First-principles data

- chromium phosphide (I4_1md): GGA-PBEsol volume of the conventional unit cell (8 atoms) 95.19 Å³
- RuHfI6 (P-31m): rVV10 volume of the conventional unit cell 285.9 Å³, number of atoms in the cell 8